Simulation summary

YAu₂Zn₃ in P6/mmm
functional: r²SCAN
mean atomic volume: 18 Å3/atom

Pb2CdO2F2 in C2/m
functional: r2SCAN + spin-orbit coupling
valence-band spin splitting Δ_v: 0.00 meV
spin-splitting parameter α of the valence band: 0.00 eV Å
conduction-electron spin splitting: 0.00 meV
linear spin-splitting coefficient of the conduction band: 0.00 eV Å

amorphous Mo55Zr38Hf7
functional: r²SCAN
remark: a learned potential made the glass
density: 8.722 g/cm³
average CN: 12.703
average bond distance: 3.030 Å
formation energy: 0.167 eV atom⁻¹

wittichenite (BiCu₃S₃), (001) surface, top layer Cu, then S, from the bulk band edges
functional: HSE
surface ionization energy: 5.8 eV
measured: BiCu3S3 (P212121): surface ionisation energy = 4.98 eV (XPS)

CaPtAs in P6̄m2
functional: r²SCAN
lightness (L*): 77
CIELAB red-green coordinate a*: -4
colour coordinate b*: 24
CIE 1976 a,b chroma: 24

Ga₃BP₄ in P4̄m2
functional: GGA-PBEsol
remark: without LO-TO splitting
highest phonon wavenumber at q = 0 (without LO–TO splitting): 636 cm⁻¹

Sr3Cu2Sc2O5S2 in I4/mmm
functional: HSE
E_f: -2.6 eV atom⁻¹

AlF₃(011̄2) deposited on CaO(100)
functional: r2SCAN+rVV10 with HSE06 band edges
valence band offset of AlF₃ with respect to CaO: -8.37 eV
conduction band offset of AlF₃ with respect to CaO: -2.94 eV